First-principles data

Compound & Functional & Binding energy Eb of adsorbed N2 [kJ mol⁻¹] & Binding energy Eb of adsorbed CO2 [kJ mol⁻¹] & Mass density (ρ) [g/cm^3] & PLD [Å] \\
\hline
Cu on B in STF-type silica with 0 Ge & PBE-D4 & 112 & 56.8 & 1.96 & 3.7 \\